First-principles data

[HSE03] Ag-Zn-Al compound Ag4Zn2Al in Cmmm, no. 65: cell volume per atom = 17.6 Å3/atom
[N12] Pb4 S3 Se2 Sn1 in I4/mmm, no. 139, +2% uniaxial strain along [110]: computed direct band gap = 0.302 eV
[PET-OMat-S (machine-learned potential)] Br5 Cl1 Pb2 Sr1 in Cm, no. 8: cell volume per atom = 36.6 Å3/atom
[DFT (PBEsol)] Rb2Cd2PAs in P3m1: volumetric mass density = 4.157 g/cm^3, ⟨dNN⟩ = 2.874 Å, unit-cell parameter a = 4.459 Å, c = 11.64 Å, average Cd-site bond length (3 nearest neighbors) = 2.590 Å
[r2SCAN meta-GGA] Mg-Ag-Au compound Mg2AgAu in P4/mmm, no. 123: CIE L* = 93, redness (a*) = -2, CIELAB b* = -1, CIELAB chroma = 3
[PBEsol+DMFT] Co-Au-Cu-Bi compound CoAuCuBi3 in P-3m1, no. 164: largest screened d-shell local moment in the paramagnetic phase = 0.345 Bohr magnetons, maximum short-time (τ = 0) d-shell moment = 1.421 Bohr magnetons, quasiparticle mass renormalization = 1.362
[r2SCAN with HSE06 band edges] a-HfO2 with a crystalline AuNi metal gate, with 7 interfacial O atoms per nm² (remark: a learned potential made the glass; doubtful): ΦBp = 1.616 eV
[DFT (PBEsol)] Sc2HgIn in Fm-3m: min. optical phonon freq. at Γ (imag. as negative) = 90.78 cm-1
[r2SCAN meta-GGA] Co-Pd-Cu compound CoPd5Cu4 in P4/mmm, no. 123: Co local moment = 2.29 Bohr magnetons
[r2SCAN meta-GGA] Ba1 Bi1 Cu1 La1 O5 in P4mm, no. 99: energy above hull (E_hull) = 82 meV/atom, cohesive energy = 5.10 eV/atom, volumetric mass density = 7.17 g/cm^3, SOC-corrected formation energy = -2.118 eV/atom
[r2SCAN+rVV10 shifted to the HSE06 gap] lithium barium cerium selenide (Li2Ba2CeSe5) in C2/m, no. 12: computed onset energy in excess of the band gap Eg = 0.35 eV, direct absorption onset at α = 10 μm⁻¹ = 2.54 eV, optical absorption coefficient for vertical transitions at a wavelength of 589 nm = 0.98 per μm, ideal solar cell efficiency η (thickness L = 0.5 μm, direct absorption) = 17.0 %
[r2SCAN+U+rVV10 shifted to the HSE06 gap] Na2SrMnI6 in R3: direct absorption onset at α = 1 μm⁻¹ = 4.49 eV, computed onset energy in excess of the band gap Eg = 0.06 eV, direct absorption onset at α = 10 μm⁻¹ = 4.69 eV, optical absorption coefficient for vertical transitions at a wavelength of 589 nm = 0.00 per μm, ideal solar cell efficiency η (thickness L = 0.5 μm, direct absorption) = 0.0 %
[r2SCAN+rVV10 with HSE06 band edges] 2H-MoSe2 in P63/mmc, F on Se's site: 300 K emission peak width (FWHM) for capture of a VBM hole by the 0 charge state = 0.34 eV
[r2SCAN meta-GGA] chromium titanium sulfide (CrTi3S6) in R-3, no. 148: volumetric mass density = 3.64 g/cm^3, E_hull (compound itself excluded from the hull) = 2 meV/atom, cohesive energy = 5.02 eV/atom, electronic DOS g(EF) = 0.42 per eV per atom
[r2SCAN+rVV10] Sn0.71Zn0.22Ga0.07O1.75 glass (remark: a learned potential made the glass): specific mass = 6.30 g/cm^3
[r2SCAN+SOC] CrMn2Zn in P4/mmm: magneto-crystalline anisotropy energy density K_MCA = 0.20 MJ/m³, MCA energy = 0.024 meV per magnetic atom, anisotropy field Ba = 0.58 T, hardness parameter κ = 0.57, theoretical (BH)_max = 153 kJ/m³, spin magnetization = 0.88 T